Computed values

Pd3Ca2As3 (space group #71) by r2SCAN → mean Ca Bader volume 13.9 Å³, mean Pd Bader volume 20.9 Å³, mean As Bader volume 22.5 Å³
MgIr4Zn2Sn (space group P4/mmm) by r2SCAN → mean Mg Bader volume 4.7 Å³, mean Ir Bader volume 19.8 Å³, mean Zn Bader volume 10.1 Å³, mean Sn Bader volume 12.9 Å³
ZnMoTi2 (space group #123) by r2SCAN → mean Ti Bader volume 11.0 Å³, mean Mo Bader volume 21.8 Å³, mean Zn Bader volume 17.8 Å³
La4SbAsS2 (space group #10) by r²SCAN+rVV10 → mean La Bader volume 23.3 Å³, mean Sb Bader volume 40.6 Å³, mean As Bader volume 35.2 Å³, mean S Bader volume 30.0 Å³
ZnFeY4 (space group #15) by r2SCAN → mean Y Bader volume 22.4 Å³, mean Fe Bader volume 29.6 Å³, mean Zn Bader volume 37.8 Å³
SnTe2Se (space group #63) by r²SCAN+rVV10 → mean Sn Bader volume 23.5 Å³, mean Te Bader volume 33.9 Å³, mean Se Bader volume 30.9 Å³
Rb3Nb2S11 (space group P21/c) by r²SCAN+rVV10 → mean Rb Bader volume 28.3 Å³, mean Nb Bader volume 12.2 Å³, mean S Bader volume 29.3 Å³
KRb4Cs3F8 (space group #166) by r2SCAN → mean Cs Bader volume 34.7 Å³, mean Rb Bader volume 26.7 Å³, mean K Bader volume 21.8 Å³, mean F Bader volume 18.4 Å³
InPtNiHf (space group #216) by r2SCAN → mean Hf Bader volume 13.1 Å³, mean Ni Bader volume 14.8 Å³, mean Pt Bader volume 22.3 Å³, mean In Bader volume 16.1 Å³
PdNi3Co (space group #11) by r2SCAN → mean Co Bader volume 10.7 Å³, mean Ni Bader volume 10.9 Å³, mean Pd Bader volume 14.8 Å³
SnCuLaSe2S (space group #63) by r2SCAN → mean La Bader volume 21.1 Å³, mean Cu Bader volume 14.3 Å³, mean Sn Bader volume 24.3 Å³, mean Se Bader volume 30.8 Å³, mean S Bader volume 26.6 Å³
USeS (space group #62) by r2SCAN → mean U Bader volume 19.2 Å³, mean Se Bader volume 26.5 Å³, mean S Bader volume 21.2 Å³
BiAg2BaSb (space group #129) by r²SCAN+rVV10 → mean Ba Bader volume 28.3 Å³, mean Ag Bader volume 23.2 Å³, mean Bi Bader volume 32.4 Å³, mean Sb Bader volume 31.6 Å³
SnInAg2Se4 (space group #31) by r²SCAN+rVV10 → mean Ag Bader volume 23.9 Å³, mean In Bader volume 21.6 Å³, mean Sn Bader volume 25.1 Å³, mean Se Bader volume 32.5 Å³
actinium bromide (space group #176) by r²SCAN+rVV10 → mean Ac Bader volume 23.9 Å³, mean Br Bader volume 34.8 Å³
OsYBa2O6 (space group #225) by r2SCAN → mean Ba Bader volume 22.6 Å³, mean Y Bader volume 11.7 Å³, mean Os Bader volume 10.5 Å³, mean O Bader volume 13.2 Å³